[DFT-r2SCAN] TaNbW in Fmm2, dilute Sc impurity: heat of solution of Sc = 0.85 eV, heat of solution of Sc at saturation = 0.85 eV, change of volume by one atom of Sc = 5.4 Å³